DFT-r2SCAN run on Cu₆Sn₅ with 1/10 substitution of Sn atoms by Sb finished: relative volume change upon formation from the pure elements = -6.37 %, formation energy (E_form) = -0.0290 eV/atom, ΔE vs. competing phases = 0.0134 eV/atom
DFT-r2SCAN run on PtIn₂ IMC finished: relative volume change upon formation from the pure elements = -3.24 %, formation energy (E_form) = -176.1 kJ/mol, ΔE vs. competing phases = -14.4 kJ/mol
DFT-r2SCAN run on Ni3Sb with Co on 4 of 18 Ni sites and Pb on 2 of 6 Sb sites (remark: it fails the test of stability) finished: relative volume change upon formation from the pure elements = -17.9 %, formation energy (E_form) = 0.0667 eV/atom, ΔE vs. competing phases = 0.16 eV/atom
DFT-r2SCAN run on Ni₃Sn-based alloy with site fractions of 9/18 Ag on the Ni sublattice and 2/6 Al on the Sn sublattice (remark: it fails the test of stability) finished: relative volume change upon formation from the pure elements = -7.37 %, formation energy (E_form) = -0.0339 eV/atom, ΔE vs. competing phases = 0.20 eV/atom
DFT-r2SCAN run on Cu₉Ga₄-based alloy with site fractions of 7/36 Pt on the Cu sublattice and 3/16 Al on the Ga sublattice finished: relative volume change upon formation from the pure elements = -7.86 %, formation energy (E_form) = -0.281 eV/atom, ΔE vs. competing phases = 0.029 eV/atom
DFT-r2SCAN run on Cu₁₀Sn₃-based alloy with site fractions of 6/20 Fe on the Cu sublattice and 1/6 In on the Sn sublattice (remark: it fails the test of stability) finished: relative volume change upon formation from the pure elements = -8.03 %, formation energy (E_form) = 0.0656 eV/atom, ΔE vs. competing phases = 0.0904 eV/atom
DFT-r2SCAN run on PtZn IMC finished: relative volume change upon formation from the pure elements = -4.80 %, formation energy (E_form) = -122.0 kJ/mol, ΔE vs. competing phases = -30 kJ/mol, Young's modulus (Y) = 192 GPa, volume modulus of elasticity = 197 GPa, shear modulus = 72 GPa
DFT-r2SCAN run on AgIn₂-based alloy with site fractions of 2/8 Au on the Ag sublattice and 5/16 Al on the In sublattice (remark: it fails the test of stability) finished: relative volume change upon formation from the pure elements = -1.25 %, formation energy (E_form) = -0.0337 eV/atom, ΔE vs. competing phases = 0.11 eV/atom
DFT-r2SCAN run on PtSn₄-based alloy with site fractions of 2/4 Co on the Pt sublattice and 8/16 Bi on the Sn sublattice (remark: it fails the test of stability) finished: relative volume change upon formation from the pure elements = -10.6 %, formation energy (E_form) = -0.0283 eV/atom, ΔE vs. competing phases = 0.13 eV/atom
DFT-r2SCAN run on CoSn IMC finished: relative volume change upon formation from the pure elements = -13.1 %, formation energy (E_form) = -2.34 kJ/mol, ΔE vs. competing phases = -1.94 kJ/mol, Young's modulus (Y) = 207 GPa, volume modulus of elasticity = 144 GPa, shear modulus = 82 GPa
DFT-r2SCAN run on PtAl₂ with 3/14 substitution of Al atoms by Ga finished: relative volume change upon formation from the pure elements = 6.27 %, formation energy (E_form) = -0.899 eV/atom, ΔE vs. competing phases = 0.013 eV/atom
DFT-r2SCAN run on CuSn with 5/10 substitution of Sn atoms by Zn (remark: it fails the test of stability) finished: relative volume change upon formation from the pure elements = -0.86 %, formation energy (E_form) = 0.0428 eV/atom, ΔE vs. competing phases = 0.1227 eV/atom
DFT-r2SCAN run on Au4Al with Cu on 5 of 16 Au sites and Zn on 2 of 4 Al sites finished: relative volume change upon formation from the pure elements = -0.44 %, formation energy (E_form) = -0.1577 eV/atom, ΔE vs. competing phases = 0.0094 eV/atom
DFT-r2SCAN run on Ag₂Ga IMC finished: relative volume change upon formation from the pure elements = -6.49 %, formation energy (E_form) = -3.12 kJ/mol, ΔE vs. competing phases = -3.0 kJ/mol
DFT-r2SCAN run on Ni₃In with 1/6 substitution of In atoms by Ga finished: relative volume change upon formation from the pure elements = -12.4 %, formation energy (E_form) = -0.0819 eV/atom, ΔE vs. competing phases = 0.057 eV/atom
DFT-r2SCAN run on AuSn4 with Sb on 2 of 16 Sn sites finished: relative volume change upon formation from the pure elements = 1.02 %, formation energy (E_form) = -0.0587 eV/atom, ΔE vs. competing phases = 0.052 eV/atom
DFT-r2SCAN run on Ag3Sn with Zn on 7 of 18 Ag sites and Al on 3 of 6 Sn sites finished: relative volume change upon formation from the pure elements = -2.41 %, formation energy (E_form) = 0.0207 eV/atom, ΔE vs. competing phases = 0.047 eV/atom
DFT-r2SCAN run on CuAl-based alloy with site fractions of 5/10 Fe on the Cu sublattice and 4/10 Ga on the Al sublattice (remark: it fails the test of stability) finished: relative volume change upon formation from the pure elements = -5.29 %, formation energy (E_form) = -0.1283 eV/atom, ΔE vs. competing phases = 0.0540 eV/atom
DFT-r2SCAN run on NiAl3 with Co on 2 of 8 Ni sites and In on 10 of 24 Al sites (remark: it fails the test of stability) finished: relative volume change upon formation from the pure elements = -7.72 %, formation energy (E_form) = -0.219 eV/atom, ΔE vs. competing phases = 0.18 eV/atom
DFT-r2SCAN run on PdSn₂ IMC finished: relative volume change upon formation from the pure elements = -6.52 %, formation energy (E_form) = -121.5 kJ/mol, ΔE vs. competing phases = -7.2 kJ/mol, Young's modulus (Y) = 89.1 GPa, volume modulus of elasticity = 93 GPa, shear modulus = 33 GPa
DFT-r2SCAN run on Ag2Ga with Bi on 2 of 9 Ga sites (remark: it fails the test of stability) finished: relative volume change upon formation from the pure elements = -5.77 %, formation energy (E_form) = 0.0500 eV/atom, ΔE vs. competing phases = 0.058 eV/atom
DFT-r2SCAN run on Pd₅In₃ with 4/20 substitution of Pd atoms by Cu finished: relative volume change upon formation from the pure elements = -12.15 %, formation energy (E_form) = -0.4818 eV/atom, ΔE vs. competing phases = 0.0274 eV/atom
DFT-r2SCAN run on Pd₂Al₃ with 2/12 substitution of Al atoms by Zn finished: relative volume change upon formation from the pure elements = 3.32 %, formation energy (E_form) = -0.7444 eV/atom, ΔE vs. competing phases = 0.0340 eV/atom
DFT-r2SCAN run on Cu₆Sn₅ with 5/10 substitution of Sn atoms by Al (remark: it fails the test of stability) finished: relative volume change upon formation from the pure elements = -1.42 %, formation energy (E_form) = -0.0852 eV/atom, ΔE vs. competing phases = 0.088 eV/atom